We ran r²SCAN+rVV10 on Tl3PaV2Se6 in C2/m, No. 12 and found that its ⟨V_Bader⟩(Tl) is 28.6 Å^3, its ⟨V_Bader⟩(Pa) is 19.9 Å^3, its ⟨V_Bader⟩(V) is 12.2 Å^3 and its ⟨V_Bader⟩(Se) is 28.8 Å^3.
We ran r²SCAN+rVV10 on Ra2CaTe3 in P-3m1, No. 164 and found that its ⟨V_Bader⟩(Ra) is 33.9 Å^3, its ⟨V_Bader⟩(Ca) is 15.9 Å^3 and its ⟨V_Bader⟩(Te) is 55.2 Å^3.